* PbSe3 (P21/m): r2SCAN+rVV10 net magnetic moment 0.00 μB/formula unit
* Mn5Sc3Ti4O16 (Pm): DFT-r2SCAN net magnetic moment 12.00 μB/formula unit
* cubic perovskite PbVO3: DFT-r2SCAN net magnetic moment 1.0 μB/formula unit
* GdAmV2O8 (I-4m2, No. 119): DFT-r2SCAN net magnetic moment 0.00 μB/formula unit
* AgZnBSe3 (Pc, No. 7): r2SCAN+rVV10 net magnetic moment 0.00 μB/formula unit
* SrCo2As2 (I4/mmm, No. 139): DFT-PBEsol (remark: other calculations of this phase find no net moment) net magnetic moment 0.88 μB/formula unit
* VCr3Se3S3 (P1, No. 1): PBEsol+SOC (remark: not the ground state) net magnetic moment 11.00 μB/formula unit
* KFeO2 (Immm, No. 71): r2SCAN+U net magnetic moment 0.00 μB/formula unit
* Lu3Fe4Ge4 (Immm, No. 71): DFT-r2SCAN net magnetic moment 0.00 μB/formula unit
* SrGa2Te4 (I422, No. 97): DFT-r2SCAN net magnetic moment 0.00 μB/formula unit
* Ti2Br3Cl3 (Pm, No. 6): r2SCAN+U+rVV10 net magnetic moment 0.00 μB/formula unit
* SrHf2CoP4 (Cmmm, No. 65): DFT-r2SCAN net magnetic moment 0.00 μB/formula unit
* Ba4IrO6 (R-3c, No. 167): DFT-PBEsol (remark: other calculations of this phase find no net moment) net magnetic moment 0.98 μB/formula unit
* Sc3MnNi2 (P4/mmm): DFT-HSE06 (remark: other calculations of this phase find no net moment) net magnetic moment 4.86 μB/formula unit
* Ti8NiBi2 (C2/m, No. 12): DFT-r2SCAN net magnetic moment 0.00 μB/formula unit
* La2O2Te (I4/mmm): BEEF-vdW net magnetic moment 0.00 μB/formula unit
* FeBe3 (P4/mmm, No. 123): r2SCAN-L (remark: not the ground state; doubtful: it relaxed to a cell whose proportions differ from the given one's by over 8%) net magnetic moment 0.00 μB/formula unit
* Ca5Ga2Sn (I4/mcm, No. 140): DFT-r2SCAN net magnetic moment 0.00 μB/formula unit
* KScSiO4 (P31c, No. 159): DFT-r2SCAN net magnetic moment 0.00 μB/formula unit
* TbFeO3 (Pnma): r2SCANh (remark: in its own antiferromagnetic order; 4f moments left out) net magnetic moment 0.00 μB/formula unit
* KIn2Se2 (R-3m): r2SCAN+rVV10 net magnetic moment 0.00 μB/formula unit
* Sb2SBr4 (P1, No. 1): r2SCAN+rVV10 net magnetic moment 0.00 μB/formula unit
* CdCoO2 (Pbam, No. 55): PBE+U net magnetic moment 0.00 μB/formula unit
* Fe5(PO4)4 (P-1, No. 2): DFT-r2SCAN net magnetic moment 0.00 μB/formula unit